intermetallic Mn3Sn2 [R-3m, no. 166] by DFT (r2SCAN) => volume 18.8 Å³/atom
ordered Ga0.25Al0.75N [Pm, no. 6], at T = 300 K by DFT (r2SCAN) => κ_L 140 W/(m·K), lattice thermal conductivity without isotope scattering 150 W/(m·K), phonon thermal conductivity for a grain size of 100 nm 42 W/(m·K), phonon thermal diffusivity 59 mm²/s, constant-volume heat capacity 2.43 MJ/(m³ K), anharmonic phonon line width in % of frequency (heat-capacity-weighted average) 0.25
Sc2(SeO3)3 [P63/m] by r²SCAN+rVV10 => max. AOFM for longitudinal acoustic waves 21.32 10⁻¹⁵ s³/kg, max. Brillouin FOM (n⁷p²/ρv) 389.3 10⁻⁹ m² s/kg, pressure coefficient of the mean refractive index 29.91 10⁻³ per GPa, max. stress optical coefficient (SOC) 8.20 per TPa
RbCsSiH6 [F-43m, no. 216] by HSE06+BSE => electron–hole binding energy of the lowest direct excitonic state 0.764 eV, index of refraction n at a wavelength of 589 nm accounting for electron-hole attraction 1.874
2H-NbS2 [P63/mmc] by DFT (LDA) => electronic density of states near the Fermi level (within about 0.4 eV) 0.719 states/eV per atom
CrNpO6H2 [P-1, no. 2] by r²SCAN+U => volume 10.5 Å³/atom
rubidium thallium cerium chloride RbTlCeCl6 [P-31c, no. 163] by r²SCAN+rVV10 => formation energy -2.06 eV/atom
intermetallic Li3Dy [Fm-3m, no. 225], lattice fixed to that of Mg3Dy by rMS-RPBEl => electronic density of states near the Fermi level (within about 0.2 eV) 2.471 states/eV per atom, ⟨v_F⟩ 1.705 10⁵ m/s, spin polarization near the Fermi level -60.70 %, largest local magnetic moment (spin contribution) 4.375 Bohr magnetons
C10H20I8S4 [P-1, no. 2] by r²SCAN+rVV10 => mean atoms-in-molecules (AIM) charge on C -0.08 e, mean atoms-in-molecules (AIM) charge on H 0.07 e, mean atoms-in-molecules (AIM) charge on S 0.07 e, mean atoms-in-molecules (AIM) charge on I -0.11 e
CuHo2B4O10 [P2_1/c, no. 14] by DFT (r2SCAN) => one-dimensional r.m.s. amplitude of vibration of holmium atoms at 298 K 0.058 angstrom, one-dimensional r.m.s. amplitude of vibration of copper atoms at 298 K 0.067 angstrom, one-dimensional r.m.s. amplitude of vibration of boron atoms at 298 K 0.060 angstrom, one-dimensional r.m.s. amplitude of vibration of oxygen atoms at 298 K 0.065 angstrom
strontium aluminum arsenide Sr3Al2As4 [C2/c, no. 15], As vacancy, 8f position, fractional coordinates 0.16, 0.08, 0.57, synthesis conditions most favouring the defect by r²SCAN+rVV10 with HSE06 band edges (remark: further charges may be stable) => E_f(q = +3, E_F = E_VBM) 0.77 eV, E_f(q = +2, E_F = E_VBM) 0.74 eV, E_f(q = +1, E_F = E_VBM) 0.88 eV, E_f(q = 0, E_F = E_VBM) 1.96 eV, E_f(q = -1, E_F = E_VBM) 3.31 eV
C14H14CdN4S2 [P21/c] by r²SCAN+rVV10 => hole effective mass along a direction 18° from [101] 12 m0, hole effective mass along a direction 4° from [10−1] 24 m0, hole effective mass along [010] 25 m0
Mg2SiS4 [P-3m1], -2% uniaxial strain along [11-20] by DFT-PBEsol => volume 19.5 Å³/atom
w-AlN, Pt dopant on an Al site by DD-RSH-CAM => E_ZPL (hole capture, initial charge -1) 3.42 eV, lattice reorganization energy λ (h⁺ capture, initial q = -1) 0.60 eV, avg. phonon energy (h⁺ capture at q = -1) 78 meV, lower-bound Huang-Rhys factor for capture of a hole by the defect with charge -1 7.7, crossing-point barrier for nonradiative multiphonon hole capture by the center in charge state -1 3.30 eV, luminescence band maximum for radiative capture of a hole by the defect with charge -1 2.82 eV
manganese silicide Mn2Si [I4/mmm, no. 139] by DFT (r2SCAN) => N_3d(E_F) of Mn in states/(eV·Mn atom) 0.39, N_3p(E_F) of Si in states/(eV·Si atom) 0.045
TaVO5 [Pnma], O 1s core level by hybrid DFT (HSE06) => binding energy relative to the valence band maximum 526.66 eV
intermetallic Ca3Ag2Au2 [Cmmm, no. 65] by DFT (r2SCAN) => resistivity × MFP, worst axis 20.7 ×10⁻¹⁶ Ω m²
KZnCrCl6 [P-31c] by r²SCAN+U+rVV10 => energy above the convex hull 20 meV per atom, density 2.67 g/cm3
calcium silver tin fluoride CaAg2SnF8 [P2/m, no. 10] by r²SCAN shifted to the HSE06 gap => refractive index at 589 nm for light polarized at 33° to a 1.57, b-axis refractive index at 589 nm 1.58, refractive index at 589 nm at 39° to the c axis 1.59
intermetallic ScTaFeRu [P4mm, no. 99] by r²SCAN with spin–orbit coupling => Ru orbital magnetic moment (spin quantization axis along a) -0.002 Bohr magnetons
In3CuSb2Te2 [P-4m2, no. 115] by r²SCAN+rVV10 => volume 32.2 Å³/atom
CaMgOS [Pca21] by r²SCAN shifted to the HSE06 gap => refractive index extrapolated to infinite wavelength 1.93, ε_inf 3.74, refractive index at 589 nm 1.99, zero-frequency electronic birefringence Δn(0) 0.017, birefringence at 589 nm 0.022, Abbe's number 25
strontium nickel oxide SrNiO3 [P6_3mc, no. 186] by PET-MAD-S 1.6 (machine-learned potential) => minimum optical phonon frequency ω_min at the Γ point (imaginary modes negative) 62.34 cm-1
U2Co2Sn [P4/mbm], (100) surface, 7.2 Å film by PET-OMat-S (machine-learned potential) => surface energy per unit area 1.43 J m-2